Computed values

1. LaNbO<sub>6</sub>Sr<sub>2</sub> (P2<sub>1</sub>/c): r2SCAN shifted to the HSE06 gap refractive index n (λ → ∞) 2.02, clamped-ion dielectric permittivity ε(∞) 4.07, index of refraction at 589 nm 2.06, long-wavelength birefringence 0.014, birefringence (λ = 589 nm) 0.016, Abbe coefficient 31
2. BaHO<sub>4</sub>RbSi (P2<sub>1</sub>): DFT-r2SCAN theoretical electronic band gap 4.53 eV
3. Zr2Ti2C3 (C2/m): DFT-r2SCAN (ρλ)_max (worst transport axis) 39.5 ×10⁻¹⁶ Ω m²
4. wurtzite CdSe (P6<sub>3</sub>mc): r2SCAN + SOC (remark: The undoped crystal's own electrons and holes change the coefficient by 10 μV/K or more up to 10¹⁸ per cm³ at 900 K, and the second set's often at heavier doping and lower temperature too. Those values hang on the gap, and on giving electrons and holes the same relaxation time. r2SCAN usually makes a gap too narrow. HSE06 gives these bands a gap of 1.45 eV) intrinsic thermopower at 600 K -696 μV K⁻¹, intrinsic thermopower at 900 K -462 μV K⁻¹
5. HoBr2Cl (No. 12): r2SCAN+rVV10 heat of formation -2.31 eV per atom
6. GaMoO<sub>4</sub> (I4<sub>1</sub>md): r2SCAN+U and HSE06 maximum polar LO phonon wavenumber 811 cm-1
7. CsS<sub>2</sub>Yb (P6<sub>3</sub>/mmc): DFT-HSE06 theoretical electronic band gap 2.30 eV
8. NbO<sub>7</sub>Sc<sub>2</sub>Ti (Cm): DFT-PBEsol (remark: without LO-TO splitting) maximum zone-center phonon frequency (no LO-TO splitting) 798 cm-1
9. cubic Ag<sub>3</sub>O<sub>4</sub>P: optB88-vdW heat of formation -1.18 eV per atom [lab value: formation enthalpy = -988.31 kJ/mol, or -1.2804 eV/atom]
10. Ba<sub>2</sub>NbO<sub>4</sub> (I4/mmm): PBEsol+DMFT at 600 K, paramagnetic ratio of the DMFT effective mass to the band mass 1.47, Sommerfeld coefficient γ per formula unit from DMFT 13.5 mJ/(mol K²), DMFT instantaneous local magnetic moment 1.485 μ_B, long-lived local magnetic moment (DMFT) 0.40 μ_B, DMFT bandgap E<sub>g</sub> in the PM phase 0.0 eV
11. AlGeP (P3m1): HSE06 + SOC intrinsic thermopower at 900 K -109 μV K⁻¹
12. GaPtY (Pnma): DFT-r2SCAN mean atomic volume 19.4 A^3/atom
13. O<sub>2</sub>S (Aea2): PBEsol+D3(BJ) CBM effective mass 3.12 m_e
14. Fe<sub>4</sub>Ni<sub>6</sub>Pt<sub>3</sub> (I-43m): DFT-r2SCAN heat of formation -0.07 eV per atom
15. cubic perovskite F<sub>3</sub>HgRb (Pm-3m): DFT-r2SCAN modulus of rigidity (G) 16.1 GPa, modulus of elasticity 44.4 GPa, Poisson coefficient 0.38, ρ<sub>calc</sub> 6.09 g/cc, K 60.5 GPa, universal anisotropy index A^U 1.9
16. Co<sub>4</sub>Fe<sub>3</sub>Ge(01-18) (R-3m): DFT-r2SCAN γ<sub>surf</sub> 2.31 J/m^2
17. K4SnO4 (P-1), Er on K's site, site 2i at 0.27 0.01 0.94: r2SCAN with HSE06 band edges (remark: further charges may be stable) unpaired electron count excluding 4f shells at charge +2 0.00, unpaired electron count excluding 4f shells at charge +1 1
18. C<sub>5</sub>H<sub>9</sub>ClN<sub>6</sub>O<sub>2</sub> (P2<sub>1</sub>): r2SCAN+rVV10 shifted to the HSE06 gap refractive index n (λ → ∞) 1.80, clamped-ion dielectric permittivity ε(∞) 3.23, index of refraction at 589 nm 1.87, long-wavelength birefringence 0.445, birefringence (λ = 589 nm) 0.527, Abbe coefficient 14
19. RuBrCl6 (C2/c), 99Ru Mössbauer spectrum: r2SCAN+rVV10 Ru isomer shift relative to Ru metal -0.22 mm/s, Ru quadrupole interaction eQV_zz 0.80 mm/s, zz component of the Ru electric-field-gradient tensor in its principal axis system 10.3 ×10²¹ V/m², asymmetry parameter of the electric field gradient at Ru 0.28
20. HfO<sub>6</sub>ScW (P4<sub>2</sub>nm): r2SCAN+U energy above hull (E<sub>hull</sub>) 33 meV/atom, ρ<sub>calc</sub> 7.75 g/cc
21. AuCoK<sub>2</sub>O<sub>4</sub> (Pm): SevenNet-0 (machine-learned potential) elastic Debye temperature θ<sub>D</sub> 201.8 K
22. Y2Si2O7 (P21/m): DFT-r2SCAN RMS atomic displacement (Y, a axis, 298 K) 0.074 Å, u<sub>rms</sub>(Y) along b at 298 K 0.064 Å, rms thermal displacement of Y atoms parallel to c at 298 K 0.069 Å, RMS atomic displacement (Si, a axis, 298 K) 0.061 Å, u<sub>rms</sub>(Si) along b at 298 K 0.067 Å, rms thermal displacement of Si atoms parallel to c at 298 K 0.062 Å
23. NSbSr (P2<sub>1</sub>/m): DFT-PBEsol mean atomic volume 23.3 A^3/atom
24. Bi<sub>2</sub>O<sub>6</sub>SrZr (R3): DFT-r2SCAN average Bader volume per Bi atom 19.9 Å^3, average Bader volume per Sr atom 16.8 Å^3, average Bader volume per Zr atom 10.8 Å^3, average Bader volume per O atom 15.2 Å^3
25. C<sub>8</sub>H<sub>7</sub>BrO<sub>2</sub>Ru (P-1), Mössbauer hyperfine parameters of 99Ru: r2SCAN+rVV10 Ru isomer shift relative to Ru metal -0.26 mm/s, Ru quadrupole interaction eQV_zz 0.83 mm/s, zz component of the Ru electric-field-gradient tensor in its principal axis system 10.7 ×10²¹ V/m², asymmetry parameter of the electric field gradient at Ru 0.67
26. Al<sub>8</sub>Rh<sub>2</sub>Ru (Immm): DFT-r2SCAN mean net atomic charge of Ru from Bader analysis -3.46 e, mean net atomic charge of Rh from Bader analysis -4.31 e, mean net atomic charge of Al from Bader analysis 1.51 e
27. a-Hf<sub>0.8</sub>Al<sub>0.2</sub>O<sub>1.16</sub>N<sub>0.5</sub>/GaN interface: DFT-r2SCAN (remark: a learned potential made the glass) mass density of the insulator 8.576 g/cc, optical permittivity of the dielectric 4.804
28. MgZnAl (P-62m): DFT-r2SCAN wavelength of the reflectance dip 570 nm, dip reflectivity R<sub>dip</sub> 67 %
29. alpha′-Ag<sub>3</sub>In (Pm-3m), shear strain of +3.38% between the [001] and [110] directions: HISS softest optical mode frequency at q = 0 (negative if unstable) 93.27 cm-1
30. Sn<sub>3</sub>Sr<sub>2</sub> (P4/mbm): DFT-r2SCAN absorption cross section per unit volume of a small sphere in water from 400 to 700 nm 17 μm²/μm³, absorption cross section per unit volume of a small sphere in water from 700 to 1350 nm 7.1 μm²/μm³
31. orthorhombic Nb<sub>2</sub>B<sub>3</sub>(010) with a tetragonal YB<sub>4</sub>(001) overlayer: r2SCAN+rVV10 interfacial work of separation 4.82 J/m^2, shortest interfacial contact distance 1.73 Å, work function difference (YB<sub>4</sub> minus Nb<sub>2</sub>B<sub>3</sub>) 0.57 eV
32. AlCuF<sub>4</sub> (P2<sub>1</sub>/c): DFT-HSE06 mean atomic volume 13.5 A^3/atom